Simulation summary

Q: What does DFT (r2SCAN) give for SrIrO$_4$ [C2/c]?
A: The ΔE to next VB (same spin) is 0.02 eV.

Task: estimate the PBEsol+DMFT result for MnCo2Pt8 [C2/m] (-1% biaxial strain in the (100) plane).
Answer: largest persistent d-electron local moment in the paramagnet 3.780 μB and maximum instantaneous local moment of a d shell 3.910 μB

Task: estimate the DFT (r2SCAN) result for Zr$_5$Mn$_4$Ga [Pmmm].
Answer: magnetic moment 0.0 μB per atom

Task: estimate the DFT (LDA) result for ScZr$_5$Cu$_2$Ga$_2$Si$_7$S$_2$ [Pmmn].
Answer: ΔH$_f$ -0.9 eV per atom

Q: What does r²SCAN+rVV10 give for La$_4$ThP$_5$ [I4/m]?
A: The average interband ε₂ between 800 and 2500 nm is 0.92.

Task: estimate the DFT (r2SCAN) result for Sc$_4$NiSi$_8$ [Pmm2].
Answer: interband imaginary permittivity ε″ at 0.5 eV 74, interband imaginary permittivity ε″ at 0.75 eV 45, interband imaginary permittivity ε″ at 1 eV 31, interband imaginary permittivity ε″ at 1.25 eV 20, interband imaginary permittivity ε″ at 1.5 eV 18 and interband imaginary permittivity ε″ at 2 eV 21

Task: estimate the r²SCAN+rVV10 result for A15 Nb$_3$Au(100) on a rhombohedral Bi(01-12) substrate.
Answer: work of separation 2.33 J m⁻², shortest interatomic distance across the interface 2.83 angstrom and Φ(Nb$_3$Au) − Φ(Bi) -0.259 eV

Task: estimate the DFT (r2SCAN) result for Sr$_3$CaTa$_2$O$_9$ [P2$_1$/c].
Answer: theoretical density 6.52 g/cc, decomposition energy (negative if stable) -41 meV per atom and E$_{coh}$ per atom 6.60 eV per atom

Q: What does DFT (LDA) give for LaAgGa$_2$Al [I-4m2]?
A: The density of states N(E) averaged over approximately E$_F$ ± 0.2 eV is 0.236 states/eV per atom.

Task: estimate the DFT (r2SCAN) result for TmPdSn [P-62m].
Answer: volume 21 Å³/atom

Q: What does DFT (r2SCAN) give for Zr$_4$Rh [I4/m]?
A: The Fermi-level DOS projected onto Zr 4d orbitals (per eV per Zr atom) is 1.00 and the Fermi-level DOS projected onto Rh 4d orbitals (per eV per Rh atom) is 0.37.

Q: What does r²SCAN+rVV10 give for Bi$_2$Cu$_2$ScO$_4$Te$_2$ [I4/mmm]?
A: The principal EFG component V$_{zz}$ at the O site is 4.75 ×10²¹ V/m², the (V$_{xx}$ − V$_{yy}$)/V$_{zz}$ at the O site is 0.82, the O quadrupolar coupling magnitude is 2.94 MHz, the highest nuclear quadrupole resonance frequency of oxygen is 0.800 MHz, the principal EFG component V$_{zz}$ at the Te site is -0.76 ×10²¹ V/m² and the (V$_{xx}$ − V$_{yy}$)/V$_{zz}$ at the Te site is 0.00.

Q: What does DFT (r2SCAN) give for Ba2SrWN4 [Pmn21]?
A: The average Bader charge of Ba is 1.40 e, the average Bader charge of Sr is 1.50 e, the average Bader charge of W is 2.36 e and the average Bader charge of N is -1.66 e.

Q: What does DFT (r2SCAN) give for Ba$_2$PdPt$_4$Sb$_3$ [P-4m2]?
A: The reflectance trough wavelength is 700 nm and the reflectivity at the dip is 44 %.

Q: What does DFT (r2SCAN) give for Ba2CoPdN [P4/mmm]?
A: The ρ × λ (worst axis) is 99.9 ×10⁻¹⁶ Ω m².

Task: estimate the DFT (r2SCAN) result for MgCdS2 [Pna21].
Answer: effective mass of electrons 0.26 m₀

Q: What does DFT (r2SCAN) give for Sc$_5$HfZn$_4$ [P4/mmm]?
A: The bulk modulus B is 82 GPa.

Measurements on unstrained AlP (F-43m) find a thermal conductivity of 0.9 W/(cm K), or 90 W/(m K) (300 K). Measurements on unstrained AlP (zincblende, F-43m) find a thermal conductivity of 0.9 W/(cm K).
Q: What does DFT (r2SCAN) give for wurtzite AlP [P63mc] (+1.6% biaxial strain in the (0001) plane)?
A: The lowest zone-center optical phonon frequency (negative if imaginary) is 113.5 cm⁻¹, the Tr(κ$_L$)/3 at 300 K is 91.11 W m⁻¹ K⁻¹, the κ$_L$ perpendicular to c at 300 K is 93.69 W m⁻¹ K⁻¹, the c-axis phonon thermal conductivity κ$_{ph}$ at T = 300 K is 85.93 W m⁻¹ K⁻¹ and the mean κ$_{lat}$ of the monoisotopic crystal at T = 300 K is 91.11 W m⁻¹ K⁻¹.

Q: What does DFT (r2SCAN) give for Y$_2$In$_3$ [Fdd2]?
A: The energy width ΔE of the hyperbolic window is 0.00 eV and the average interband ε₂ between 800 and 2500 nm is 36.

Task: estimate the r²SCAN+U result for Sr$_6$AlMo$_3$O$_{14}$ [C2].
Answer: d$_{NN}$(Al–O) 1.90 angstrom, d$_{NN}$(Mo–O) 1.90 angstrom and d$_{NN}$(Sr–O) 2.41 angstrom

Task: estimate the DFT (r2SCAN) result for Zr$_2$Bi [Cmcm].
Answer: density of states at the Fermi level with spin-orbit coupling 0.70 per eV per atom

Task: estimate the DFT (r2SCAN) result for CuAl2Se4 [P-42m].
Answer: real dielectric function ε$_1$(633 nm) 3.4 and imaginary part of the dielectric constant at a wavelength of 633 nm 1.6

Task: estimate the r²SCAN+SOC result for CuGa$_3$As$_2$Se$_2$ [P-4m2] (remark: The undoped crystal's own electrons and holes change the coefficient by 10 μV/K or more up to 10¹⁹ per cm³ at 600 K and up to 10²⁰ at 900 K, and the second set's often at heavier doping and lower temperature too. Those values, of which some even have their sign reversed, hang on the gap, and on giving electrons and holes the same relaxation time. r2SCAN usually makes a gap too narrow. HSE06 gives these bands a gap of 0.91 eV).
Answer: undoped conductivity σ divided by scattering time τ at 300 K 0.0072 ×10¹⁸ per Ω m s, undoped conductivity σ divided by scattering time τ at 600 K 0.27 ×10¹⁸ per Ω m s and undoped conductivity σ divided by scattering time τ at 900 K 1.1 ×10¹⁸ per Ω m s

Task: estimate the DFT (r2SCAN) result for Pt$_4$Sb [Imma].
Answer: 5d-projected electron count per Pt site in the occupied bands 9.0, Pt 5d-band center vs. E$_F$ (occupied states) -3.43 eV, 5s-projected electron count per Sb site in the occupied bands 1.7, Sb 5s-band center vs. E$_F$ (occupied states) -10.24 eV, 5p-projected electron count per Sb site in the occupied bands 3.0 and Sb 5p-band center vs. E$_F$ (occupied states) -5.67 eV